Simulation summary

- tetragonal Mg₂CuAlS₄ [I4̄2m, tetragonal]: PBEsol unit-cell volume (16 atoms) 323.3 Å³, volume per atom 20.21 Å³
- tetragonal MgBeTe₂ [I4̄2d, tetragonal]: PBE0 unit-cell volume (16 atoms) 440.3 Å³
- tetragonal PtCu₅ [P4/mmm, tetragonal]: LDA unit-cell volume (Z = 1) 69.49 Å³
- A15 Nb₃Ga [Pm3̄n, cubic]: PET-OMAD-S (machine-learned potential) unit-cell volume 134.4 Å³, number of atoms in the cell 8
- orthorhombic MgZn₃O₄ [Amm2, orthorhombic]: PBE unit-cell volume 206.4 Å³, number of formula units Z 2
- Ti2RuSi2 [Immm]: PBEsol unit-cell volume 144.6 Å³, number of formula units Z 2
- monoclinic CuMnGaSe₃ [Cm, monoclinic]: r2SCAN unit-cell volume 274.2 Å³, number of atoms in the cell 12
- trigonal GaAl₂P₃ [P3m1, trigonal]: PBEsol unit-cell volume (6 atoms) 122.1 Å³
- YAcSb2Te2 [P4mm]: r2SCAN+rVV10 unit-cell volume 185.0 Å³, number of formula units Z 1, volume per atom 30.84 Å³
- tetragonal MnTa₇Nb₈S₈ [P4mm, tetragonal]: vdW-DF3-opt2 unit-cell volume (24 atoms) 397.2 Å³, volume per atom 16.55 Å³
- monoclinic La₃Ga₄Sn₂ [C2/m, monoclinic]: r2SCAN unit-cell volume 466.0 Å³, number of formula units Z 2
- orthorhombic Zr₃BeB₅ [Amm2, orthorhombic]: r2SCAN unit-cell volume (18 atoms) 193.1 Å³
- monoclinic Sn₂Si₇Ge [Cm, monoclinic]: MACE-MPA-0 (machine-learned potential) unit-cell volume 466.3 Å³, number of formula units Z 2, volume per atom 23.31 Å³
- hexagonal BaZn₃Al₂ [P6/mmm, hexagonal]: r2SCAN unit-cell volume 122.2 Å³, number of formula units Z 1, volume per atom 20.37 Å³
- monoclinic TcO₂F₃ [P2₁/c, monoclinic]: r2SCAN+rVV10 unit-cell volume 309.4 Å³, number of atoms in the cell 24
- tetragonal CsKO [P4/nmm, tetragonal]: r2SCAN unit-cell volume 146.2 Å³, number of formula units Z 2